{"compound": "wurtzite ZnO", "space_group": "P63mc", "system": "Sn on Zn's site next to a vacancy of Zn", "method": "r2SCAN", "binding energy (positive if they attract) (Sn_Zn(+2) + v_Zn(-1) → Sn_Zn–v_Zn(+1)) [eV]": 1.57, "binding energy (positive if they attract) (Sn_Zn(+2) + v_Zn(-2) → Sn_Zn–v_Zn(0)) [eV]": 2.17}
{"compound": "NbScZr6", "space_group": "No. 187", "method": "r2SCAN", "formation energy [eV/atom]": 0.06}
{"compound": "F3OOs", "space_group": "No. 19", "method": "HSE06", "theoretical least direct gap [eV]": 2.15}
{"compound": "CsF6HgLi", "space_group": "No. 149", "method": "r2SCAN", "lattice constant a [Å]": 5.421, "lattice constant c [Å]": 6.575, "density [g/cm³]": 4.509, "mean distance to the nearest neighbour [Å]": 2.128}
{"compound": "B2CuMn2Rh5", "space_group": "No. 127", "method": "r2SCAN", "states at the Fermi level per eV per atom of its element (Mn 3d)": 0.15, "states at the Fermi level per eV per atom of its element (Rh 4d)": 0.53, "states at the Fermi level per eV per atom of its element (Cu 3d)": 0.31, "states at the Fermi level per eV per atom of its element (B 2p)": 0.13}
{"compound": "AsAuSi", "space_group": "No. 5", "system": "holes", "method": "HSE06 + spin-orbit coupling", "Seebeck coefficient at 300 K (doping 1e+18 per cm³) [μV/K]": 457, "Seebeck coefficient at 300 K (doping 1e+19 per cm³) [μV/K]": 272, "Seebeck coefficient at 300 K (doping 1e+20 per cm³) [μV/K]": 135, "Seebeck coefficient at 300 K (doping 1e+21 per cm³) [μV/K]": 45}
{"compound": "Cu2MnAlSe4", "space_group": "I-42m", "method": "r2SCAN", "log moment slope with log volume": 0.48, "hydrostatic bulk modulus [GPa]": 65.8}
{"compound": "glassy Nb20.5La5.7Bi3.8Si1.6O68.5", "method": "r2SCAN with HSE06's shift", "remark": "a learned potential made the glass", "theoretical Tauc gap [eV]": 4.143, "refractive index at 633 nm": 2.143}